compound  symmetry  method  remark  net moment [μB/formula unit]
orthorhombic AgCs2F4  Cmce  r²SCAN-L  -  1.00
monoclinic Co4YBaO7  Cc  r²SCAN+U  -  1.00
KYPd2P2  P63/mmc  DFT-r2SCAN  -  0.00
cubic GaPu  Pm-3m  WC  another spin order may be lower  5.6
PtO  Pmmm  DFT-r2SCAN  -  0.00
cubic GaPd2Mn  Fm-3m  rSCAN  another spin order may be lower  4.34
trigonal MnCl2  P-3m1  DFT-PBEsol  not the ground state  5.00